Task: estimate the GGA-PBEsol result for LaPdPb intermetallic [P-62m, no. 189].
Answer: unit cell volume 217.5 Å³ and number of formula units Z 3

Task: estimate the r²SCAN result for Mg9Co3Ga4O9 (magnesium cobalt gallium oxide) [P4/mmm, no. 123].
Answer: unit cell volume (25 atoms) 256.8 Å³ and volume per atom 10.27 Å³

Task: estimate the GGA-PBE result for CsScHf2O6 (cesium scandium hafnium oxide) [P4/mmm, no. 123].
Answer: unit-cell volume (Z = 1) 139.2 Å³

Q: What does r2SCAN+rVV10 give for LuAg4 intermetallic [I4/m, no. 87]?
A: The volume of the unit cell (Z = 2) is 182.6 Å³.

Q: What does r2SCAN0 give for SrTiF6 (strontium titanium fluoride) [Fm-3m, no. 225]?
A: The cell volume is 620.8 Å³ and the number of formula units Z is 4.

Q: What does HSE give for LiAuAt2 [P3m1, no. 156]?
A: The unit cell volume is 147.0 Å³ and the number of atoms in the cell is 4.

Task: estimate the optPBE-vdW result for CsMgAgTe2 (cesium magnesium silver telluride) [Cmme, no. 67].
Answer: unit cell volume 743.6 Å³, number of formula units Z 4 and volume per atom 37.18 Å³

Q: What does r2SCAN+rVV10 give for PbSi3C2Ge2 [P3m1, no. 156]?
A: The unit cell volume (8 atoms) is 131.4 Å³ and the volume per atom is 16.42 Å³.

Q: What does r²SCAN give for Sr2AgO4 [I4/mmm]?
A: The conventional cell volume (Z = 2) is 202.6 Å³ and the volume per atom is 14.47 Å³.

Task: estimate the r²SCAN result for BaTiNb2N4 (barium titanium niobium nitride) [P4/nmm, no. 129].
Answer: cell volume V 225.6 Å³ and number of atoms in the cell 16

Q: What does LAK give for rutile GeO2?
A: The unit cell volume is 57.55 Å³ and the number of formula units Z is 2.

Q: What does r2SCANh give for wurtzite-derived ZnSiN2?
A: The volume of the conventional unit cell (Z = 4) is 163.5 Å³.

Task: estimate the GGA-PBE result for KNaAg2Se2 (potassium sodium silver selenide) [Cm, no. 8].
Answer: cell volume (24 atoms) 662.5 Å³ and volume per atom 27.61 Å³

Task: estimate the GGA-PBEsol result for PbSb2Te4 [I-4m2].
Answer: conventional cell volume 466.3 Å³, number of formula units Z 2 and volume per atom 33.31 Å³

Q: What does r2SCAN+U+rVV10 give for C10H26Cu3N4O20 [P-1]?
A: The cell volume (63 atoms) is 562.0 Å³ and the volume per atom is 8.920 Å³.

Task: estimate the GGA-PBEsol result for Pb3HfTi2O9 [Pmm2].
Answer: unit cell volume 196.2 Å³ and number of atoms in the cell 15

Task: estimate the GGA-PBEsol result for Ag2In2STe2Se [C2, no. 5].
Answer: cell volume 464.0 Å³ and number of formula units Z 2

Q: What does BEEF-vdW give for LaZr2CoIr [Cmcm]?
A: The unit-cell volume (Z = 4) is 437.7 Å³ and the volume per atom is 21.88 Å³.

Q: What does PET-MAD-S 1.6+D3(BJ) (machine-learned potential) give for Fr2TlInCl6 (francium thallium indium chloride) [Fm-3m, no. 225]?
A: The cell volume is 1329 Å³ and the number of formula units Z is 4.

Q: What does r2SCAN+D4 give for delta-Sb2Te?
A: The volume of the conventional unit cell is 288.3 Å³, the number of formula units Z is 3 and the volume per atom is 32.03 Å³.

Task: estimate the r²SCAN result for AuGeNbO5 [P-3, no. 147].
Answer: unit cell volume 575.0 Å³ and number of atoms in the cell 48

Task: estimate the vdW-DF3-opt2 result for BaPdCdGa intermetallic [R3m, no. 160].
Answer: volume of the unit cell (hexagonal axes, Z = 3) 312.1 Å³

Task: estimate the PET-MAD-S 1.6+D3(BJ) (machine-learned potential) result for BiSbSe2Te [R3m].
Answer: unit cell volume (hexagonal axes) 445.9 Å³ and number of formula units Z 3

Task: estimate the r2SCAN+rVV10 result for CrWO6 (chromium tungsten oxide) [C2/m, no. 12].
Answer: conventional cell volume 415.7 Å³, number of formula units Z 4 and volume per atom 12.99 Å³

Task: estimate the r²SCAN result for Be2Sn2PAs3 [C2, no. 5].
Answer: unit cell volume (16 atoms) 346.4 Å³

Task: estimate the r²SCAN result for Sr2ZrTi(BO3)4 [R-3].
Answer: conventional cell volume (hexagonal axes, 60 atoms) 704.4 Å³ and volume per atom 11.74 Å³

Task: estimate the HSE result for Pt5Al intermetallic [P-62m, no. 189].
Answer: unit cell volume 89.56 Å³ and number of atoms in the cell 6

Task: estimate the GGA-PBE result for AgSbTi2O6 [R3].
Answer: conventional cell volume (hexagonal axes) 410.8 Å³, number of atoms in the cell 30 and volume per atom 13.69 Å³

Q: What does MACE-MPA-0 (machine-learned potential) give for Rb4IrO4 (rubidium iridium oxide) [C2/m, no. 12]?
A: The volume of the conventional unit cell (18 atoms) is 408.8 Å³.

Q: What does r²SCAN give for Na2AuIn intermetallic [F-43m, no. 216]?
A: The cell volume is 342.2 Å³ and the number of atoms in the cell is 16.

Task: estimate the MACE-MPA-0 (machine-learned potential) result for Pb2ZrTiO6 (lead zirconium titanium oxide) [Pmm2, no. 25].
Answer: unit cell volume (10 atoms) 147.3 Å³

Task: estimate the r²SCAN result for Ta3Sc2Zn intermetallic [P4/mmm, no. 123].
Answer: volume of the conventional unit cell (Z = 1) 112.2 Å³